monoclinic InCrCl6 (C2), at 600 K | r2SCAN+U+rVV10 | κ-weighted median phonon group velocity for transport along the least conductive direction 1.3 km s⁻¹ | median τph (heat carriers, lowest-κ direction) 9.1 ps
monoclinic CoCrS3 (P21/m), at 300 K | r2SCAN meta-GGA | median group velocity vg of the heat carriers in the direction of maximum thermal conductivity 2.5 km s⁻¹ | median relaxation time τ of the heat carriers in the direction of maximum thermal conductivity 9.7 ps
PtS2 (P63mc), at 300 K | r2SCAN+rVV10 | median group velocity vg of the heat carriers in the direction of maximum thermal conductivity 2.5 km s⁻¹ | median relaxation time τ of the heat carriers in the direction of maximum thermal conductivity 62 ps
Ge2TeSe (Pm), at 300 K | r2SCAN+rVV10 | κ-weighted median phonon group velocity for transport along the least conductive direction 0.94 km s⁻¹ | median τph (heat carriers, lowest-κ direction) 4.8 ps
ZnAuF5 (P-1), at 300 K | r2SCAN meta-GGA | median group velocity vg of the heat carriers in the direction of maximum thermal conductivity 1.8 km s⁻¹ | median relaxation time τ of the heat carriers in the direction of maximum thermal conductivity 5.3 ps
orthorhombic SrGa2Se2S2 (Cccm), at 300 K | r2SCAN+rVV10 | κ-weighted median phonon group velocity for transport along the least conductive direction 1.6 km s⁻¹ | median τph (heat carriers, lowest-κ direction) 18 ps
cubic Ba2RuH6 (Fm-3m), at 300 K | r2SCAN meta-GGA | median phonon group velocity (heat-carrying modes) 2.2 km s⁻¹
luberoite (Pt5Se4), at 300 K | r2SCAN meta-GGA | median group velocity vg of the heat carriers in the direction of maximum thermal conductivity 1.7 km s⁻¹ | median relaxation time τ of the heat carriers in the direction of maximum thermal conductivity 35 ps
rhombohedral NaErS2 (R-3m), at 300 K | r2SCAN meta-GGA | κ-weighted median phonon group velocity for transport along the least conductive direction 1.9 km s⁻¹ | median τph (heat carriers, lowest-κ direction) 31 ps
KNaZnO2 (C2/c), at 300 K | r2SCAN meta-GGA | median group velocity vg of the heat carriers in the direction of maximum thermal conductivity 2.0 km s⁻¹ | median relaxation time τ of the heat carriers in the direction of maximum thermal conductivity 1.0 ps
1T-PtSe2 (P-3m1), at 600 K | r2SCAN+rVV10 | median group velocity vg of the heat carriers in the direction of maximum thermal conductivity 2.1 km s⁻¹ | median relaxation time τ of the heat carriers in the direction of maximum thermal conductivity 13 ps
monoclinic InCr2F6 (C2), at 300 K | r2SCAN+U | median group velocity vg of the heat carriers in the direction of maximum thermal conductivity 1.3 km s⁻¹ | median relaxation time τ of the heat carriers in the direction of maximum thermal conductivity 1.9 ps
monoclinic CeSe2S (P21/m), at 300 K | r2SCAN+rVV10 | κ-weighted median phonon group velocity for transport along the least conductive direction 1.2 km s⁻¹ | median τph (heat carriers, lowest-κ direction) 40 ps
rhombohedral ZrP2Se6 (R3), at 300 K | r2SCAN+rVV10 | κ-weighted median phonon group velocity for transport along the least conductive direction 1.3 km s⁻¹ | median τph (heat carriers, lowest-κ direction) 32 ps
orthorhombic Cr2SiO4 (Fddd), at 600 K | r2SCAN+U | median group velocity vg of the heat carriers in the direction of maximum thermal conductivity 3.2 km s⁻¹ | median relaxation time τ of the heat carriers in the direction of maximum thermal conductivity 3.9 ps
rhombohedral Rh2(SO4)3 (R-3), at 600 K | r2SCAN meta-GGA | median phonon group velocity (heat-carrying modes) 2.8 km s⁻¹
orthorhombic La3InS6 (P21212), at 300 K | r2SCAN meta-GGA | κ-weighted median phonon group velocity for transport along the least conductive direction 1.4 km s⁻¹ | median τph (heat carriers, lowest-κ direction) 17 ps
ScSb3Te6 (R-3m), at 300 K | r2SCAN+rVV10 | κ-weighted median phonon group velocity for transport along the least conductive direction 1.2 km s⁻¹ | median τph (heat carriers, lowest-κ direction) 68 ps
monoclinic Ge3SeS2 (P21/m), at 300 K | r2SCAN+rVV10 | median group velocity vg of the heat carriers in the direction of maximum thermal conductivity 1.7 km s⁻¹ | median relaxation time τ of the heat carriers in the direction of maximum thermal conductivity 4.7 ps
monoclinic NaTl3Cu4Te2O12 (C2/m), at 300 K | r2SCAN meta-GGA | median group velocity vg of the heat carriers in the direction of maximum thermal conductivity 1.2 km s⁻¹ | median relaxation time τ of the heat carriers in the direction of maximum thermal conductivity 0.99 ps
rhombohedral InS (R-3m), at 600 K | r2SCAN+rVV10 | κ-weighted median phonon group velocity for transport along the least conductive direction 1.1 km s⁻¹ | median τph (heat carriers, lowest-κ direction) 42 ps
monoclinic LaYS3 (P21/m), at 300 K | r2SCAN meta-GGA | κ-weighted median phonon group velocity for transport along the least conductive direction 1.5 km s⁻¹ | median τph (heat carriers, lowest-κ direction) 9.0 ps
monoclinic RbV5S8 (Cm), at 600 K | r2SCAN meta-GGA | κ-weighted median phonon group velocity for transport along the least conductive direction 2.3 km s⁻¹ | median τph (heat carriers, lowest-κ direction) 9.0 ps
B19 WIr (Pmma), at 300 K | r2SCAN meta-GGA | κ-weighted median phonon group velocity for transport along the least conductive direction 1.3 km s⁻¹ | median τph (heat carriers, lowest-κ direction) 37 ps